First-principles data

According to LAK, ZnSe (zinc selenide) (P63/mmc) has a calculated direct band gap of 1.518 eV. Experimentally, ZnSe (F-43m) has a band gap of 2.8 eV (0 K). According to LDA, intermetallic Ir3Rh (P-6m2) has a density of electronic states g(E) within roughly 0.2 eV on either side of the Fermi level of 1.294 states/eV per atom.